{"formula": "Ag1 Au1 Ba6", "sg": "R-3", "xc": "DFT (r2SCAN)", "shear modulus of elasticity [GPa]": 6.6, "Young's modulus E [GPa]": 16.7, "transverse contraction ratio": 0.26, "mass per unit volume [g/cm³]": 4.27, "hydrostatic bulk modulus [GPa]": 11.7, "universal anisotropy factor AU": 0.28}
{"formula": "Al1 Li1 N16 Si7 W4", "sg": "R3m", "xc": "DFT (r2SCAN)", "shear modulus of elasticity [GPa]": 73, "Young's modulus E [GPa]": 184}
{"formula": "Ge2 Hg1 Mg1 P4", "sg": "I-4", "xc": "DFT (r2SCAN)", "shear modulus of elasticity [GPa]": 38, "Young's modulus E [GPa]": 97}
{"formula": "SrCa2MoO6", "sg": "P21/c", "xc": "DFT (r2SCAN)", "shear modulus of elasticity [GPa]": 59.2, "Young's modulus E [GPa]": 151, "transverse contraction ratio": 0.27, "mass per unit volume [g/cm³]": 4.38, "hydrostatic bulk modulus [GPa]": 110, "universal anisotropy factor AU": 0.23}
{"formula": "Sr2Pd2In3", "sg": "C2/m", "xc": "DFT (r2SCAN)", "shear modulus of elasticity [GPa]": 25.2, "Young's modulus E [GPa]": 65.6, "transverse contraction ratio": 0.30, "mass per unit volume [g/cm³]": 6.88, "hydrostatic bulk modulus [GPa]": 52.9, "universal anisotropy factor AU": 1.1}
{"formula": "Hf2Ti2Al3", "sg": "P6/mmm", "xc": "DFT (r2SCAN)", "shear modulus of elasticity [GPa]": 97, "Young's modulus E [GPa]": 231}
{"formula": "Be2 O4 Si1", "sg": "P-42m", "xc": "DFT (r2SCAN)", "shear modulus of elasticity [GPa]": 116, "Young's modulus E [GPa]": 285, "measured": "Be2 O4 Si1 (phenacite, R-3): shear modulus = 98.9 GPa (single crystal, 298 K, isotropic average)"}
{"formula": "K1 O12 P3 Sn4", "sg": "R3c", "xc": "DFT (r2SCAN)", "shear modulus of elasticity [GPa]": 15.4, "Young's modulus E [GPa]": 34.7, "transverse contraction ratio": 0.13, "mass per unit volume [g/cm³]": 3.87, "hydrostatic bulk modulus [GPa]": 15.4, "universal anisotropy factor AU": 0.03, "measured": "density = 3.999 g/cm³ (X-ray density, X-ray diffraction)"}
{"formula": "Fe3 Sc2 Si1", "sg": "P63/mmc", "xc": "DFT (r2SCAN)", "shear modulus of elasticity [GPa]": 90, "Young's modulus E [GPa]": 217}
{"formula": "F7 Ir1 La1", "sg": "P21/c", "xc": "DFT (r2SCAN)", "shear modulus of elasticity [GPa]": 21.7, "Young's modulus E [GPa]": 54.7, "transverse contraction ratio": 0.26, "mass per unit volume [g/cm³]": 5.37, "hydrostatic bulk modulus [GPa]": 34.2, "universal anisotropy factor AU": 4.5}
{"formula": "Zn4P6N12Te", "sg": "I-43m", "xc": "DFT (r2SCAN)", "shear modulus of elasticity [GPa]": 84.7, "Young's modulus E [GPa]": 217, "transverse contraction ratio": 0.28, "mass per unit volume [g/cm³]": 4.32, "hydrostatic bulk modulus [GPa]": 167, "universal anisotropy factor AU": 0.25, "measured": "density = 4.32 g/cm³ (calculated from X-ray cell)"}
{"formula": "Ga1 S6 Y3", "sg": "Cmc21", "xc": "DFT (r2SCAN)", "shear modulus of elasticity [GPa]": 33, "Young's modulus E [GPa]": 85}
{"formula": "Mn1 Sb1 Zn1", "sg": "P21/m", "xc": "DFT (r2SCAN)", "shear modulus of elasticity [GPa]": 37, "Young's modulus E [GPa]": 92}
{"formula": "Al1 Fe1 Mn1 Ni1", "sg": "F-43m", "xc": "DFT (r2SCAN)", "shear modulus of elasticity [GPa]": 97.3, "Young's modulus E [GPa]": 245, "transverse contraction ratio": 0.26, "mass per unit volume [g/cm³]": 6.92, "hydrostatic bulk modulus [GPa]": 168, "universal anisotropy factor AU": 1.2}
{"formula": "Ca1 In7 Pt2", "sg": "I4/mmm", "xc": "DFT (r2SCAN)", "shear modulus of elasticity [GPa]": 26.4, "Young's modulus E [GPa]": 69.9, "transverse contraction ratio": 0.32, "mass per unit volume [g/cm³]": 8.64, "hydrostatic bulk modulus [GPa]": 65.3, "universal anisotropy factor AU": 0.11}
{"formula": "Cs3 H5 Mn1", "sg": "I4/mcm", "xc": "DFT (r2SCAN)", "shear modulus of elasticity [GPa]": 8, "Young's modulus E [GPa]": 21}
{"formula": "Ge2 Se3", "sg": "R-3m", "xc": "r2SCAN+rVV10", "shear modulus of elasticity [GPa]": 13, "Young's modulus E [GPa]": 34, "measured": "Ge2 Se3 (amorphous): shear modulus = 8.86 GPa (glass, listed for glass transition range)"}
{"formula": "Ti6SnN3", "sg": "Cmc21", "xc": "DFT (r2SCAN)", "shear modulus of elasticity [GPa]": 107, "Young's modulus E [GPa]": 268}
{"formula": "Li6Zn3(BO3)4", "sg": "P-1", "xc": "DFT (r2SCAN)", "shear modulus of elasticity [GPa]": 38.5, "Young's modulus E [GPa]": 100, "transverse contraction ratio": 0.30, "mass per unit volume [g/cm³]": 3.16, "hydrostatic bulk modulus [GPa]": 73.2, "universal anisotropy factor AU": 2.1}
{"formula": "F6 Zn1 Zr1", "sg": "Fm-3m", "xc": "DFT (r2SCAN)", "shear modulus of elasticity [GPa]": 33.4, "Young's modulus E [GPa]": 89.2, "transverse contraction ratio": 0.34, "mass per unit volume [g/cm³]": 3.44, "hydrostatic bulk modulus [GPa]": 90.4, "universal anisotropy factor AU": 3.1}
{"formula": "Al7 Sc1", "sg": "Fm-3m", "xc": "DFT (r2SCAN)", "shear modulus of elasticity [GPa]": 42.8, "Young's modulus E [GPa]": 111, "transverse contraction ratio": 0.29, "mass per unit volume [g/cm³]": 2.91, "hydrostatic bulk modulus [GPa]": 89.5, "universal anisotropy factor AU": 0.01}
{"formula": "CrAl6", "sg": "Cmcm", "xc": "DFT (r2SCAN)", "shear modulus of elasticity [GPa]": 55.7, "Young's modulus E [GPa]": 139, "transverse contraction ratio": 0.25, "mass per unit volume [g/cm³]": 3.23, "hydrostatic bulk modulus [GPa]": 91.7, "universal anisotropy factor AU": 0.25}
{"formula": "Co3 F5 O1", "sg": "P-1", "xc": "r2SCAN+U", "shear modulus of elasticity [GPa]": 43.2, "Young's modulus E [GPa]": 116, "transverse contraction ratio": 0.34, "mass per unit volume [g/cm³]": 4.72, "hydrostatic bulk modulus [GPa]": 123, "universal anisotropy factor AU": 2.4}
{"formula": "Ca3LaTe4", "sg": "Cmmm", "xc": "r2SCAN+rVV10", "shear modulus of elasticity [GPa]": 27.5, "Young's modulus E [GPa]": 68.7, "transverse contraction ratio": 0.25, "mass per unit volume [g/cm³]": 4.95, "hydrostatic bulk modulus [GPa]": 45.9, "universal anisotropy factor AU": 1.3}
{"formula": "Mn6 Rh1 Ru1", "sg": "P4/mmm", "xc": "DFT (r2SCAN)", "shear modulus of elasticity [GPa]": 73.2, "Young's modulus E [GPa]": 184, "transverse contraction ratio": 0.25, "mass per unit volume [g/cm³]": 7.92, "hydrostatic bulk modulus [GPa]": 124, "universal anisotropy factor AU": 2.0}
{"formula": "Co3 Nb1 Ti2", "sg": "Imma", "xc": "DFT (r2SCAN)", "shear modulus of elasticity [GPa]": 81, "Young's modulus E [GPa]": 209}
{"formula": "Sr3Ca3SnS8", "sg": "R-3m", "xc": "r2SCAN+rVV10", "shear modulus of elasticity [GPa]": 33.2, "Young's modulus E [GPa]": 82.1, "transverse contraction ratio": 0.24, "mass per unit volume [g/cm³]": 3.23, "hydrostatic bulk modulus [GPa]": 52.1, "universal anisotropy factor AU": 0.35}
{"formula": "Bi4 La1 Rh6", "sg": "P-6m2", "xc": "DFT (r2SCAN)", "shear modulus of elasticity [GPa]": 28.2, "Young's modulus E [GPa]": 79.3, "transverse contraction ratio": 0.40, "mass per unit volume [g/cm³]": 12, "hydrostatic bulk modulus [GPa]": 139, "universal anisotropy factor AU": 0.25}
{"formula": "TaAlB4", "sg": "P6/mmm", "xc": "DFT-PBEsol", "shear modulus of elasticity [GPa]": 182, "Young's modulus E [GPa]": 433}
{"formula": "N1 Zr6", "sg": "P-31m", "xc": "r2SCAN+rVV10", "shear modulus of elasticity [GPa]": 57, "Young's modulus E [GPa]": 147}
{"formula": "DyCo(CN)6·4H2O", "sg": "Cmcm", "xc": "r2SCAN+rVV10", "shear modulus of elasticity [GPa]": 15.5, "Young's modulus E [GPa]": 41.6, "transverse contraction ratio": 0.34, "mass per unit volume [g/cm³]": 2.48, "hydrostatic bulk modulus [GPa]": 42.7, "universal anisotropy factor AU": 0.51}
{"formula": "Sc6PtSn2", "sg": "P-62m", "xc": "DFT (r2SCAN)", "shear modulus of elasticity [GPa]": 26.3, "Young's modulus E [GPa]": 70.9, "transverse contraction ratio": 0.35, "mass per unit volume [g/cm³]": 5.70, "hydrostatic bulk modulus [GPa]": 76.7, "universal anisotropy factor AU": 6.2}